Calculated properties

CuP15 (P-1, No. 2); the study of doping limits (r2SCAN+rVV10, against HSE06's band edges); upper limit of the Fermi level under n-type doping, measured down from the CBM: 0.53 eV